1. NbZr₃C₂N₂ (P6̄m2): LDA unit-cell volume (Z = 1) 93.32 Å³
2. Sc₁₂CsSi₂Te₁₂ (P2₁/m): r2SCAN+rVV10 unit-cell volume (54 atoms) 1521 Å³
3. InHfRh₂ (Fm3̄m): r²SCAN unit-cell volume 267.0 Å³, number of formula units Z 4
4. ZnBe₃S₃Te (R3m): PBEsol unit-cell volume (hexagonal axes) 413.7 Å³, number of formula units Z 3
5. La4TeS3 (P63/mmc): r2SCAN+rVV10 unit-cell volume (16 atoms) 436.6 Å³
6. Pb4Sn4S2TeSe5 (Pm): PET-MAD-S 1.6 (machine-learned potential) unit-cell volume 462.8 Å³, number of formula units Z 1
7. Zn₃Cu₂Fe₈B₄ (Cmmm): PBE unit-cell volume (34 atoms) 350.2 Å³
8. WOCl4 (I4): r²SCAN unit-cell volume (12 atoms) 306.6 Å³
9. Fe₃Y (R3̄m): r²SCAN unit-cell volume (hexagonal axes, 36 atoms) 567.7 Å³, volume per atom 15.77 Å³
10. Sr₂TeI₂ (R3̄m): LDA unit-cell volume (hexagonal axes) 586.3 Å³, number of formula units Z 3, volume per atom 39.08 Å³
11. MoLu₂O₆ (P2/c): r2SCAN+U unit-cell volume 427.0 Å³, number of formula units Z 4
12. infinite-layer CuCaO₂: r2SCAN+rVV10 unit-cell volume 45.96 Å³, number of atoms in the cell 4
13. Ni₂Pd₂TiZrHfAs₄ (Pm): PBEsol unit-cell volume (Z = 1) 177.5 Å³
14. Ca3MgFe2(CO3)6 (P-1): r2SCAN+U unit-cell volume 325.8 Å³, number of formula units Z 1
15. CsSi3As3 (Pbam): r2SCAN+rVV10 unit-cell volume 765.0 Å³, number of atoms in the cell 28
16. NiO (P4₂/mmc): PET-OMat-S (machine-learned potential) unit-cell volume (4 atoms) 41.92 Å³, volume per atom 10.48 Å³
17. HfNi (P31m): mBEEF unit-cell volume 276.9 Å³, number of formula units Z 9
18. Ru₂Ti₃Hf (Amm2): r²SCAN unit-cell volume 192.4 Å³, number of formula units Z 2
19. SnMg₅S₄Te₂ (P3m1): MACE-MPA-0+D3(BJ) (machine-learned potential) unit-cell volume 333.5 Å³, number of formula units Z 1, volume per atom 27.79 Å³
20. BaSe₂Te (Cc): LDA (remark: doubtful: it relaxed to a cell whose proportions differ from the given one's by over 8%) unit-cell volume 520.2 Å³, number of atoms in the cell 16, volume per atom 32.52 Å³
21. VCsO₃ (Pbcm): HSE06 unit-cell volume (Z = 4) 442.8 Å³, volume per atom 22.14 Å³
22. Cd2SnMgSe4 (Pmm2): PBE unit-cell volume (Z = 1) 270.3 Å³, volume per atom 33.79 Å³
23. Ga₂LiNaTe₄ (I4̄): PBE unit-cell volume 533.0 Å³, number of atoms in the cell 16, volume per atom 33.31 Å³
24. GaB₂P₃ (P3m1): PBEsol unit-cell volume 84.80 Å³, number of formula units Z 1